At the r2SCAN+rVV10 level, Rb₄OIBr (No. 63) shows a quadrupole coupling size (I) of 58.5 MHz, a highest NQR line (I) of 17.4 MHz, a field gradient Vzz (Br) of -1.77 ×10²¹ V/m², a field gradient's asymmetry (Br) of 0.30, a quadrupole coupling size (Br) of 13.2 MHz and a highest NQR line (Br) of 6.71 MHz.

According to DFT (r2SCAN), the (213̄0) LuFe₄B surface (No. 191) has a surface energy of 2.40 J/m2.

According to r2SCAN+U, Li₃CoCr₃O₈ (No. 166) has a volume of 9.2 Å³/atom.

At the DFT (LDA) level, TaPd₂ (No. 139) shows a shear modulus of 57 GPa and a Young's modulus of 158 GPa.

According to r2SCAN+rVV10, BaCaHgBi₂ (No. 36) has a volume of 34.1 Å³/atom.

At the HSE06+SOC level, electrons in the conduction band of SnGe₂O₆ (No. 15) shows a highest power factor over relaxation time (300 K) of 2.5 ×10¹⁰ W/(m K² s), a highest power factor over relaxation time (600 K) of 6.8 ×10¹⁰ W/(m K² s) and a highest power factor over relaxation time (900 K) of 12 ×10¹⁰ W/(m K² s).

At the r2SCAN+rVV10 with HSE06 band edges level, a Mn-for-Ca substitution in B1 calcium selenide shows a zero phonon line (electron capture at charge +1) of 2.75 eV, a relaxation energy (electron capture at charge +1) of 0.59 eV, a mean phonon energy (electron capture at charge +1) of 20 meV and an emission peak if radiative (electron capture at charge +1) of 2.16 eV.

At the r2SCAN shifted to the HSE06 gap level, YTa₃N₆ (No. 11) shows a calculated onset above band gap of 0.26 eV, an onset of direct absorption at 10 per μm of 2.34 eV, a direct absorption at 589 nm of 6.8 per μm and an efficiency of an ideal solar cell 0.5 μm thick by direct absorption of 26.6 %.

According to DFT (r2SCAN), Mo3Sr on amorphous HfO2 (remark: a learned potential made the glass; this method failed a lab check: effective work function on HfO₂) has an effective work function of 3.241 eV.

At the DFT (r2SCAN) level, CaPt2GaGe (P4/nmm) shows a states at Fermi level with spin-orbit coupling of 0.41 per eV per atom.

At the DFT (r2SCAN) level, LaCoN₃ (No. 65) shows a quadrupole coupling size (Co) of 36.2 MHz and a highest NQR line (Co) of 7.62 MHz.

At the r2SCAN+U level, ZnNiAlO₄ (No. 15) (temp. 300 K) shows a lattice thermal conductivity of 26 W/(m K), an isotopically pure lattice thermal conductivity of 27 W/(m K), a lattice thermal conductivity in 100 nm grains of 12 W/(m K), a lattice thermal diffusivity of 8.4 mm²/s, an isochoric heat capacity of 3.07 MJ/(m³ K) and a heat capacity weighted anharmonic linewidth percent of frequency of 0.88.

At the r2SCAN+rVV10 level, CsGaHfCl6 (P-31c) shows a field gradient Vzz (Cs) of -1.58 ×10²¹ V/m², a field gradient's asymmetry (Cs) of 0.00, a quadrupole coupling size (Cs) of 0.131 MHz, a highest NQR line (Cs) of 0.028 MHz, a field gradient Vzz (Ga) of 1.00 ×10²¹ V/m² and a field gradient's asymmetry (Ga) of 0.00.

At the DFT (r2SCAN) level, BaZn₂SiSn (No. 107) (with the lattice vectors of BaZn₂AlSn) shows a density of states within about 0.2 eV of the Fermi level of 0.211 states/eV per atom, a Drude plasma energy (mean over directions) of 3.403 eV, a Drude plasma energy (in the basal plane) of 3.790 eV, a Drude plasma energy (along c) of 2.453 eV, a resistivity times mean free path, ρλ (mean over directions) of 34.43 10⁻¹⁶ Ω m² and a resistivity times mean free path, ρλ (in the basal plane) of 28.84 10⁻¹⁶ Ω m².

According to r2SCAN+U, Ag₂Zn₂Fe(PO₄)₃ (No. 15) (temperature: 300) has a share of the heat-carrying phonons' scattering that is by four-phonon collisions at 300 K by the Boltzmann equation in r2SCAN+U of 14.0 % and a free path beyond which half of the heat is carried at 300 K by the Boltzmann equation in r2SCAN+U of 2.4 nm.

At the DFT (r2SCAN) level, Y3Pd2Zn (P-3m1) (remark: metallic, and in good metals electrons carry most of the heat) shows a bulk over shear modulus of 2.70, a longitudinal sound speed of 4.29 km/s, a transverse sound speed of 2.13 km/s, a mean sound speed of 2.40 km/s, a Debye temperature of 255 K and a minimum lattice thermal conductivity of 0.61 W/(m K).